Simulation summary

Compound & Symmetry & Method & Remark & Result \\
\hline
BePbS$_{2}$ & C2/m & DFT (PBEsol) & - & volume of the conventional unit cell 491.6 Å³; number of atoms in the cell 24; volume per atom 20.48 Å³ \\
Ca$_{3}$Y$_{2}$UAs$_{6}$ & C2/m & r²SCAN+rVV10 & - & volume of the conventional unit cell 602.2 Å³; number of atoms in the cell 24 \\
B$_{4}$NP$_{2}$Sb & P3m1 & DFT (PBEsol) & - & volume of the conventional unit cell (Z = 1) 93.81 Å³; volume per atom 11.73 Å³ \\
defect chalcopyrite CdGa$_{2}$S$_{4}$ & - & HSE06 hybrid DFT & - & volume of the conventional unit cell 323.5 Å³; number of atoms in the cell 14 \\
BaSr$_{2}$Be$_{6}$As$_{6}$ & P-31m & r2SCAN meta-GGA & - & volume of the conventional unit cell (Z = 1) 295.5 Å³ \\
HfTaNbC3 & I4mm & SevenNet-l3i5 (machine-learned potential) & - & volume of the conventional unit cell 141.1 Å³; number of atoms in the cell 12 \\
InTeCl & P6$_{3}$mc & PBE+D3(BJ) & - & volume of the conventional unit cell (Z = 2) 183.3 Å³ \\
BaPt$_{2}$Ag$_{2}$Au & Cccm & HSE06 hybrid DFT & - & volume of the conventional unit cell (24 atoms) 508.2 Å³ \\
Mn$_{3}$CoNi$_{8}$ & Pmmm & PET-OMat-S (machine-learned potential) & - & volume of the conventional unit cell 134.8 Å³; number of atoms in the cell 12 \\
ScMo$_{2}$In$_{2}$C$_{2}$ & P6$_{3}$/mmc & r2SCAN meta-GGA & - & volume of the conventional unit cell 214.6 Å³; number of formula units Z 2 \\
Eu$_{2}$Mn$_{15}$Ga$_{2}$C$_{3}$ & R-3m & PBE+U & - & volume of the conventional unit cell (hexagonal axes) 842.2 Å³; number of atoms in the cell 66 \\
ScSb(BO$_{3}$)$_{2}$ & R-3 & r2SCAN meta-GGA & - & volume of the conventional unit cell (hexagonal axes, Z = 3) 332.7 Å³ \\
Nb$_{4}$CO$_{3}$ & Pmmm & DFT (PBEsol) & - & volume of the conventional unit cell 87.21 Å³; number of atoms in the cell 8 \\
FeBe & P6$_{3}$/mmc & r2SCAN meta-GGA & - & volume of the conventional unit cell (12 atoms) 116.3 Å³ \\
Zr$_{5}$Sn$_{3}$B & P6$_{3}$/mcm & r2SCAN meta-GGA & - & volume of the conventional unit cell 369.2 Å³; number of atoms in the cell 18; volume per atom 20.51 Å³ \\
La$_{3}$ScZn$_{4}$ & P4/mmm & DFT (PBEsol) & - & volume of the conventional unit cell (8 atoms) 184.5 Å³ \\
ZrCu & Pm-3m & EAM (force field) & - & volume of the conventional unit cell (2 atoms) 32.47 Å³; volume per atom 16.23 Å³ \\
SnCd$_{2}$Se$_{2}$Te & Immm & DFT (PBEsol) & - & volume of the conventional unit cell 300.1 Å³; number of atoms in the cell 12 \\
La$_{2}$GeCN$_{4}$F$_{2}$ & C2/m & r2SCAN meta-GGA & - & volume of the conventional unit cell (20 atoms) 295.7 Å³; volume per atom 14.79 Å³ \\
W$_{2}$NbCN$_{2}$ & P3m1 & DFT (PBE) & - & volume of the conventional unit cell (6 atoms) 63.94 Å³ \\
Sc$_{6}$FeAg$_{2}$ & Amm2 & DFT (PBEsol) & - & volume of the conventional unit cell (Z = 2) 361.9 Å³ \\
BaHgGeTe$_{4}$ & Ama2 & r2SCAN meta-GGA & - & volume of the conventional unit cell 1054 Å³; number of formula units Z 4; volume per atom 37.64 Å³ \\
BiPb$_{2}$TaO$_{6}$ & Fm-3m & SevenNet-0 (machine-learned potential) & - & volume of the conventional unit cell 641.2 Å³; number of atoms in the cell 40 \\
KYPd2P2 & P63/mmc & r2SCAN meta-GGA & - & volume of the conventional unit cell 258.2 Å³; number of formula units Z 2 \\
ordered Sn$_{0.5}$Ge$_{0.5}$ & F-43m & optB88-vdW & - & volume of the conventional unit cell (8 atoms) 246.3 Å³ \\
VMo$_{3}$Ga$_{2}$C$_{2}$ & P3m1 & PET-MAD-S 1.6 (machine-learned potential) & - & volume of the conventional unit cell 103.3 Å³; number of formula units Z 1 \\
La$_{3}$PdAg$_{2}$In$_{3}$ & P-62m & r2SCAN meta-GGA & - & volume of the conventional unit cell 228.0 Å³; number of atoms in the cell 9 \\
FeCu & P4/mmm & r2SCAN meta-GGA & - & volume of the conventional unit cell 23.60 Å³; number of atoms in the cell 2 \\
Zr$_{4}$CN$_{2}$O & P2/m & DFT (PBEsol) & - & volume of the conventional unit cell 96.39 Å³; number of atoms in the cell 8; volume per atom 12.05 Å³ \\
PdNi$_{3}$Si$_{4}$ & Pm & GFN1-xTB (tight binding) & doubtful: it relaxed to a cell whose proportions differ from the given one's by over 8% & volume of the conventional unit cell 115.0 Å³; number of formula units Z 1 \\
Pt$_{3}$Au & P4/mmm & r2SCAN meta-GGA & - & volume of the conventional unit cell (Z = 3) 190.1 Å³ \\
ilmenite-type ZnGeO$_{3}$ & R-3 & r2SCAN meta-GGA & - & volume of the conventional unit cell (hexagonal axes, 30 atoms) 297.3 Å³; volume per atom 9.911 Å³ \\